{"formula": "ordered Mg2Ge0.5Si0.5", "sg": "R-3m", "xc": "perturbation theory (r²SCAN)", "ε_∞ used in AMSET": 12.8}
{"formula": "KCuZrS3", "sg": "Cmcm", "xc": "perturbation theory (r²SCAN)", "ε_∞ used in AMSET": 7.1}
{"formula": "wulfenite (lead(II) molybdate)", "case": "temperature: 900, bands: hse06, carriers: electrons, doping: 19", "xc": "perturbation theory (r²SCAN+U)", "ε_∞ used in AMSET": 4.9}